hybrid DFT (HSE06) predicts that Mg4ZnS5 (space group R3m) has a calculated least direct gap of 3.85 eV, a density of 2.42 g/cm³ and an energy above competing phases of 25 meV/atom. hybrid DFT (HSE06) predicts that triclinic KTcCl5 (space group P-1, #2) has a calculated least direct gap of 2.33 eV. hybrid DFT (HSE06) gives monoclinic Rb3La2DySe6 (space group C2/m, #12) (remark: 4f levels left out) a calculated least direct gap of 3.21 eV. hybrid DFT (HSE06) gives double perovskite Ba2MgWO6 (space group Fm-3m) a calculated least direct gap of 4.39 eV and a calculated band gap with spin-orbit coupling of 4.32 eV.